We ran SCAN+rVV10 on Hf4MnFeIr2 in P4/mmm (1 + 1 superlattice) and found that its density of states within about 0.4 eV of the Fermi level is 0.347 states/eV per atom, its spin polarisation near the Fermi level is 30.52 % and its largest spin moment on one atom is 1.554 μB.
We ran BEEF-vdW on the vanadium titanium rhenium sulfide V2TiReS8 in Amm2, No. 38 and found that its density of states within about 0.4 eV of the Fermi level is 0.510 states/eV per atom.